At the hybrid DFT (HSE06) level, WNa<sub>2</sub>S<sub>4</sub> [Fd-3m, no. 227] shows a formation energy of -0.83 eV/atom.

According to DFT (r2SCAN), CaLa3Y3 [P-1] has a volume of 36.8 Å³/atom.

At the DFT-PBEsol level, Ge<sub>In</sub> in InTi<sub>3</sub>N [Pm-3m, no. 221] (12.5% Ge-doped) shows a lattice constant a of 4.138 Å, a mean distance from the doped site to its 12 nearest neighbours of 2.815 Å and a change in volume per atom of -0.796 %.

At the DFT (r2SCAN) level, SnK<sub>2</sub>F<sub>8</sub> [C2/m, no. 12] shows a hole mass (along b) of 8.9 m_e and a hole mass (at 20° from the normal to the bc plane) of 9.0 m_e.

According to DFT (r2SCAN), PdCo<sub>9</sub>V<sub>2</sub> [P4/mmm, no. 123] has an interband ε2 (3 eV) of 22 and an interband ε2 (5 eV) of 5.9.

According to r2SCAN on a learned potential's paths, Al migration by the vacancy mechanism in ScAl3 [P63/mmc] (path: the easiest) has a migration barrier of 1.14 eV.

At the DFT (r2SCAN) level, Rh<sub>5</sub>Mo [Cmmm, no. 65] shows an absorption of a small sphere in water (400 to 700 nm) of 6.2 μm²/μm³ and an absorption of a small sphere in water (700 to 1350 nm) of 1.8 μm²/μm³.

According to DFT (r2SCAN), PaBi<sub>2</sub>LiO<sub>6</sub> [P2<sub>1</sub>/c, no. 14] has an electrons per atom (filled shells, Pa 5f) of 1.5, a band centre from the valence band top (filled shells, Pa 5f) of -1.75 eV, an electrons per atom (filled shells, O 2p) of 4.8 and a band centre from the valence band top (filled shells, O 2p) of -2.06 eV.

According to DFT (r2SCAN), crystalline Rh3Ti on amorphous ZrO2 with 4.5 O/nm² between them (remark: a learned potential made the glass; this method failed its lab check) has an effective work function of 4.829 eV.

At the DFT (r2SCAN) level, Ga<sub>5</sub>ZnBa<sub>2</sub> [Cmcm, no. 63] shows a states at the Fermi level of 0.27 per eV per atom.

At the DFT (r2SCAN) level, PdFe<sub>2</sub>Zr<sub>8</sub> [C2/m, no. 12] shows a magnetic moment of 0.00 μB/atom.

According to HSE06 + spin-orbit coupling, electrons in CaPd3Ti4O12 [Im-3] has a Seebeck coefficient at 900 K (doping 1e+18 per cm³) of -827 μV/K, a Seebeck coefficient at 900 K (doping 1e+19 per cm³) of -629 μV/K, a Seebeck coefficient at 900 K (doping 1e+20 per cm³) of -431 μV/K and a Seebeck coefficient at 900 K (doping 1e+21 per cm³) of -236 μV/K.